When Al6P2As3Sb [Cm] is calculated with GFN1-xTB (tight binding), the volume of the conventional unit cell is 527.3 Å³, the number of formula units Z is 2 and the volume per atom is 21.97 Å³.
We ran LDA+U on RbNiO6I [P312] and found that its unit cell volume is 132.2 Å³ and its number of formula units Z is 1.
We ran r2SCAN on Li$_{2}$AgAuSb$_{4}$ [P1] and found that its volume of the conventional unit cell (8 atoms) is 205.3 Å³ and its volume per atom is 25.67 Å³.
We ran r2SCAN on Hf$_{2}$ZrTaN$_{4}$ [I$\bar{4}$m2] and found that its volume of the conventional unit cell (Z = 2) is 183.0 Å³.
When Cu2ZnGaTe4 [I-4] is calculated with r2SCAN, the unit cell volume (16 atoms) is 431.1 Å³ and the volume per atom is 26.94 Å³.
We ran optB86b-vdW on CoZn [P$\bar{6}$m2] and found that its unit cell volume (Z = 1) is 23.80 Å³ and its volume per atom is 11.90 Å³.
We ran r2SCAN on Mn$_{6}$FeOsIr$_{2}$ [I4$_{1}$md] and found that its unit-cell volume is 539.2 Å³ and its number of atoms in the cell is 40.
We ran PET-OMAD-S (machine-learned potential) on LiTiIr$_{2}$ [Fm$\bar{3}$m] and found that its unit cell volume (16 atoms) is 211.2 Å³.
We ran MS2 on HgF$_{2}$ [Fm$\bar{3}$m] and found that its volume of the unit cell is 171.5 Å³ and its number of atoms in the cell is 12.
When Ga$_{24}$Al$_{7}$BN$_{32}$ [P1] is calculated with r²SCANh, the volume of the unit cell (64 atoms) is 696.3 Å³ and the volume per atom is 10.88 Å³.
We ran MACE-MPA-0 (machine-learned potential) on AgLiCdO2 [P3m1] and found that its volume of the unit cell (5 atoms) is 68.14 Å³.
When InAl$_{2}$N$_{3}$ [P$\bar{3}$m1] is calculated with PET-MAD-S 1.6 (machine-learned potential), the unit cell volume is 58.03 Å³ and the number of atoms in the cell is 6.
When ZnO [P42/mmc] is calculated with RPBE+U, the cell volume is 49.04 Å³ and the number of atoms in the cell is 4.
We ran r²SCAN+D3(BJ) on C18H10F2N2Te4 [P-1] and found that its cell volume V (36 atoms) is 448.4 Å³ and its volume per atom is 12.45 Å³.
When BaCaPd2In2 [P-3m1] is calculated with r2SCAN, the unit cell volume is 159.2 Å³ and the number of formula units Z is 1.
When Zr$_{3}$GeO$_{8}$ [P2/m] is calculated with rigid-ion Morse (force field), the unit-cell volume (Z = 1) is 143.2 Å³ and the volume per atom is 11.93 Å³.
When CuCoF6 [P21/c] is calculated with r2SCAN, the cell volume V (Z = 2) is 184.0 Å³.
When Y$_{3}$LiNiCuAl$_{3}$ [P$\bar{6}$] is calculated with MS0, the unit cell volume (Z = 1) is 175.1 Å³.
When ordered Ge$_{0.875}$Sn$_{0.125}$ [Amm2] is calculated with SevenNet-l3i5 (machine-learned potential), the volume of the unit cell (16 atoms) is 401.1 Å³.
We ran PBEsol on Zn$_{3}$S$_{2}$Te [P6$_{3}$mc] and found that its cell volume V is 263.4 Å³ and its number of atoms in the cell is 12.
We ran LDA on TiPtHg [P4/nmm] and found that its unit cell volume is 99.06 Å³, its number of formula units Z is 2 and its volume per atom is 16.51 Å³.
When SiO$_{2}$ [P2$_{1}$] is calculated with LDA, the volume of the conventional unit cell (Z = 4) is 153.9 Å³.
When Zr$_{2}$Ni [I4/mcm] is calculated with LDA, the volume of the conventional unit cell is 206.6 Å³ and the number of formula units Z is 4.
When CaRh$_{6}$Si$_{3}$As [P$\bar{6}$m2] is calculated with r2SCAN, the unit cell volume (11 atoms) is 161.7 Å³.
When Ni$_{8}$MgMn$_{3}$Sn$_{4}$ [Pm$\bar{3}$m] is calculated with SevenNet-0 (machine-learned potential), the cell volume V is 224.7 Å³ and the number of formula units Z is 1.
When NaH$_{2}$N [Cm] is calculated with PBEsol, the unit-cell volume (Z = 2) is 76.74 Å³.
We ran rev-vdW-DF2 on WTe$_{2}$ [P$\bar{6}$m2] and found that its volume of the conventional unit cell is 311.8 Å³ and its number of atoms in the cell is 12.
When YScAl$_{2}$O$_{6}$ [Pmc2$_{1}$] is calculated with r2SCAN, the volume of the unit cell (20 atoms) is 195.2 Å³.
We ran LDA on InGaAlSb$_{3}$ [Cc] and found that its volume of the unit cell is 715.4 Å³, its number of atoms in the cell is 24 and its volume per atom is 29.81 Å³.
We ran optB88-vdW on Cs$_{2}$Rb$_{2}$OBr$_{2}$ [I4/mmm] and found that its volume of the unit cell (14 atoms) is 515.2 Å³.
We ran PBEsol on InBi [Fm$\bar{3}$m] and found that its volume of the unit cell (Z = 4) is 239.1 Å³.
We ran r²SCAN+rVV10 on K$_{2}$V$_{3}$Te$_{6}$ [C2/m] and found that its volume of the conventional unit cell (Z = 2) is 662.2 Å³ and its volume per atom is 30.10 Å³.